| crystal | symmetry | method | result |
|---|---|---|---|
| lithium telluride (111) covered by trigonal lanthanum oxide (0001) | - | r2SCAN+rVV10 with HSE06 band edges | valence band offset of the film with respect to the substrate -1.82 eV; conduction band offset of the film with respect to the substrate 0.537 eV |
| zinc germanium arsenide (100) with a silicon disulfide (010) overlayer | - | r2SCAN+rVV10 | work of separation 0.208 J/m^2; shortest interfacial contact distance 3.24 Å; interface dipole -0.0565 eV |
| Ti5WMn6 | #65 | DFT (r2SCAN) | atomic volume 13.3 Å3/atom |
| Zr2Nb2Ru | #139 | DFT (r2SCAN) | n(Zr 4d) per atom summed over filled states 3.0; centroid of the occupied Zr 4d PDOS (E_F = 0) -1.99 eV; n(Nb 4d) per atom summed over filled states 4.3; centroid of the occupied Nb 4d PDOS (E_F = 0) -1.53 eV; n(Ru 4d) per atom summed over filled states 7.4; centroid of the occupied Ru 4d PDOS (E_F = 0) -2.42 eV |